PBE+D3(BJ) predicts that zinc-blende cadmium sulphide (F-43m) has a cell volume of 199.5 Å³ and a number of formula units Z of 4.